Computed values

Within DFT (r2SCAN), ordered Hf$_{0.5}$Zr$_{0.5}$O$_2$ in P-1, no. 2 is found to have a mean linear thermal expansion (1000 K) of 7.6 ppm/K and a mean linear thermal expansion (1300 K) of 7.7 ppm/K.
Within DFT (r2SCAN), WRu7 in P-6m2 is found to have a mean linear thermal expansion (1000 K) of 6.7 ppm/K and a mean linear thermal expansion (1300 K) of 6.8 ppm/K.